Crystal	Space group	Method	Result
CsTlMn2Cl6	#15	r²SCAN+U+rVV10	average spin moment per Mn atom including induced moments 5 μ_B
SrCrF5	#15	r²SCAN+U	average spin moment per Cr atom including induced moments 3 μ_B
IrPd4Pt4	#139	r²SCAN	average spin moment per Ir atom including induced moments 0.88 μ_B; average spin moment per Pd atom including induced moments 0.40 μ_B; average spin moment per Pt atom including induced moments 0.37 μ_B
C26H20MnN10O4S2	#2	r²SCAN+rVV10	average spin moment per Mn atom including induced moments 5 μ_B